crystal	symmetry	case	functional	result
Ca2(O2)(OH)2	C2/m	-	r²SCAN	formation energy -2.1 eV per atom
CdI2-type HfTe$_{2}$	-	neutral $\mathrm{V_{Te}}$, Te-rich	r²SCAN+rVV10	unrelaxed formation energy 3.71 eV